{"formula": "C₁₃H₁₁Cl₂CuN₃OS", "sg": "#2", "xc": "DFT-HSE06", "theoretical bandgap energy [eV]": 2.25}
{"formula": "BaSrPtSi", "sg": "R3m", "xc": "DFT-HSE06", "theoretical bandgap energy [eV]": 0.00}
{"formula": "LaY₃S₆", "sg": "#11", "xc": "DFT-r2SCAN", "theoretical bandgap energy [eV]": 1.42}
{"formula": "ZnMnIn₄S₈", "sg": "#8", "xc": "r²SCAN+rVV10", "theoretical bandgap energy [eV]": 0.85}
{"formula": "GeS (germanium monosulfide)", "sg": "#11", "xc": "rev-vdW-DF2", "theoretical bandgap energy [eV]": 0.00, "lab value": "GeS (orthorhombic, Pnma): band gap 1.8 eV"}
{"formula": "K₃DyNb₂O₈", "sg": "#164", "xc": "DFT-HSE06", "remark": "4f levels left out", "theoretical bandgap energy [eV]": 5.94}
{"formula": "Ga₂AlN₂Sb", "sg": "#156", "xc": "revTPSS", "theoretical bandgap energy [eV]": 0.00}
{"formula": "TlCaMnBr₆", "sg": "#147", "xc": "DFT-HSE06", "theoretical bandgap energy [eV]": 1.00}